{"compound": "Pb₃SnCl₈", "space_group": "C2, No. 5", "method": "r2SCAN+rVV10", "lead 6s occupation number per atom": 2.0, "occupied Pb 6s band centre relative to the VBM [eV]": -6.47, "lead 6p occupation number per atom": 1.2, "tin 5s occupation number per atom": 1.9, "occupied Sn 5s band centre relative to the VBM [eV]": -4.33, "tin 5p occupation number per atom": 1.4}
{"compound": "Ca5InAl2", "space_group": "I4/mcm", "method": "r2SCAN meta-GGA", "indium 5s occupation number per atom": 1.6, "barycentre of the filled part of the In 5s band referenced to the Fermi energy [eV]": -5.15, "indium 5p occupation number per atom": 3.6, "barycentre of the filled part of the In 5p band referenced to the Fermi energy [eV]": -0.96, "aluminum 3p occupation number per atom": 3.2, "barycentre of the filled part of the Al 3p band referenced to the Fermi energy [eV]": -1.31}
{"compound": "CsSnSeS₂", "space_group": "P1̄, No. 2", "method": "r2SCAN+rVV10", "cesium 5p occupation number per atom": 6.0, "occupied Cs 5p band centre relative to the VBM [eV]": -7.69, "tin 5s occupation number per atom": 1.2, "occupied Sn 5s band centre relative to the VBM [eV]": -7.82, "tin 5p occupation number per atom": 2.0, "selenium 4p occupation number per atom": 4.4}
{"compound": "Na₃PuTi₂Te₆", "space_group": "C2/m, No. 12", "method": "r2SCAN+rVV10", "plutonium 6d occupation number per atom": 2.2, "plutonium 5f occupation number per atom": 5.4, "barycentre of the filled part of the Pu 5f band referenced to the Fermi energy [eV]": -0.87, "titanium 3d occupation number per atom": 2.7, "barycentre of the filled part of the Ti 3d band referenced to the Fermi energy [eV]": -1.88, "tellurium 5s occupation number per atom": 1.7}